DFT results

Within r2SCAN+U, Ni3Mn2Cr(PO4)6 [P1] is found to have an energy above hull of 126 meV/atom, a states at Fermi level of 0.12 per eV per atom, an unenhanced Sommerfeld coefficient of 10.1 mJ/(mol K²) and a density of 3.59 g/cm³. Within DFT-r2SCAN, Sc5CoAl4 [P4/mmm] is found to have an energy above hull of 3 meV/atom, a cohesive energy of 4.38 eV/atom, a states at Fermi level of 0.37 per eV per atom, an unenhanced Sommerfeld coefficient of 8.7 mJ/(mol K²) and a density of 3.51 g/cm³. Within DFT-r2SCAN, AgPt2Te3 [P-3m1] is found to have an energy above hull of 23 meV/atom, a cohesive energy of 3.83 eV/atom, a states at Fermi level of 0.15 per eV per atom, an unenhanced Sommerfeld coefficient of 2.10 mJ/(mol K²), a density of 9.92 g/cm³ and a formation energy with spin-orbit coupling of -0.298 eV/atom. Within DFT-r2SCAN, Pd3AuAs8 [R-3] is found to have an energy above hull of 8 meV/atom, a cohesive energy of 3.48 eV/atom, a states at Fermi level of 0.32 per eV per atom, an unenhanced Sommerfeld coefficient of 9.0 mJ/(mol K²), a density of 8.24 g/cm³ and a formation energy with spin-orbit coupling of -0.267 eV/atom. ZrTiCu2Si4 [P4mm] was studied in DFT-r2SCAN, where its energy above hull equals 37 meV/atom, its cohesive energy equals 5.09 eV/atom, its states at Fermi level equals 0.41 per eV per atom, its unenhanced Sommerfeld coefficient equals 7.68 mJ/(mol K²) and its density equals 5.41 g/cm³. Ca8Al2Si [Immm] was studied in DFT-r2SCAN, where its energy above hull equals 82 meV/atom, its cohesive energy equals 2.78 eV/atom, its states at Fermi level equals 0.34 per eV per atom, its unenhanced Sommerfeld coefficient equals 8.9 mJ/(mol K²) and its density equals 1.98 g/cm³. Within DFT-r2SCAN, Mg4Sn2Bi [P21/m] is found to have an energy above hull of 163 meV/atom, a cohesive energy of 2.33 eV/atom, a states at Fermi level of 0.41 per eV per atom, an unenhanced Sommerfeld coefficient of 6.79 mJ/(mol K²), a density of 5.20 g/cm³ and a formation energy with spin-orbit coupling of -0.090 eV/atom. Within DFT-r2SCAN, Sr2MgAg6 [P-3m1] is found to have an energy above hull of 78 meV/atom, a cohesive energy of 2.67 eV/atom, a states at Fermi level of 0.44 per eV per atom, an unenhanced Sommerfeld coefficient of 9.45 mJ/(mol K²) and a density of 6.74 g/cm³. Within DFT-r2SCAN, Laves phase U2Fe3Ge [P63/mmc] is found to have an energy above hull of 11 meV/atom, a cohesive energy of 4.95 eV/atom, a states at Fermi level of 1.07 per eV per atom, an unenhanced Sommerfeld coefficient of 15.18 mJ/(mol K²), a density of 12.67 g/cm³ and a formation energy with spin-orbit coupling of -0.180 eV/atom. VMnCoGa [P-43m] was studied in DFT-r2SCAN, where its energy above hull equals 53 meV/atom, its cohesive energy equals 4.13 eV/atom, its states at Fermi level equals 0.52 per eV per atom, its unenhanced Sommerfeld coefficient equals 4.88 mJ/(mol K²) and its density equals 7.92 g/cm³. PaNi2H6 [P6/mmm] was studied in DFT-r2SCAN, where its energy above hull equals 0.0 meV/atom, its cohesive energy equals 3.60 eV/atom, its states at Fermi level equals 0.22 per eV per atom, its unenhanced Sommerfeld coefficient equals 4.59 mJ/(mol K²), its density equals 8.66 g/cm³ and its formation energy with spin-orbit coupling equals -0.299 eV/atom. Within DFT-r2SCAN, YCuGa2 [Cmcm] is found to have an energy above hull of 40 meV/atom, a cohesive energy of 3.98 eV/atom, a states at Fermi level of 0.38 per eV per atom, an unenhanced Sommerfeld coefficient of 3.60 mJ/(mol K²) and a density of 6.89 g/cm³.